crystal, symmetry, theory, density [g cm⁻³], energy relative to competing phases [meV atom⁻¹], cohesive energy per atom [eV atom⁻¹], Fermi-level density of states [per eV per atom]
Pt3S2, Pnnm, r²SCAN+rVV10, 12.98, 23, 5.30, 0.38